Calculated properties

GeSe in #166, at a temperature of 600 K
functional: r²SCAN+rVV10
phonon frequency below which 50% of the heat is carried: 49 1/cm
phonon frequency below which 90% of the heat is carried: 104 1/cm

YN in #194, at a temperature of 300 K
functional: r²SCAN
phonon frequency below which 50% of the heat is carried: 93 1/cm
phonon frequency below which 90% of the heat is carried: 189 1/cm